Computed values

DD-RSH-CAM run on ZrMo2O8 (C2/m), interstitial H (remark: further charges may be stable) finished: emission width at 300 K (hole capture at charge 0) = 0.86 eV
r²SCAN+U run on PbMnO4 (Pbcn, orthorhombic) finished: density = 7.86 g/cm³, energy above competing phases = -9 meV/atom
r2SCAN meta-GGA run on ThNi2H2 (P6/mmm, hexagonal) finished: phonon energy below which half of the resistivity at 77 K lies = 10 meV
PET-MAD-S 1.6 (machine-learned potential) run on Au2ZnSiS2Te2 (C2, monoclinic) finished: shear modulus (Hill average) = 17.22 GPa, Young's modulus (Hill average) = 45.09 GPa, Poisson's ratio (Hill average) = 0.309, longitudinal speed of sound in a polycrystal = 3.031 km/s, transverse speed of sound in a polycrystal = 1.592 km/s, elastic Debye temperature = 182.2 K